DFT results

* HZO (HfZrO<sub>4</sub>) (space group Pc, #7), hafnium-site gallium paired with an interstitial hydrogen atom, ordered alloy structure: HSE06 net spin moment at charge +1 1 μB, net spin moment at charge 0 0 μB, net spin moment at charge -2 0 μB